Simulation summary

Sr2Co(SeO3)3 [P-1] was studied in r2SCAN+U, where its E above hull equals 0.0 meV per atom and its density ρ equals 4.49 g/cm3.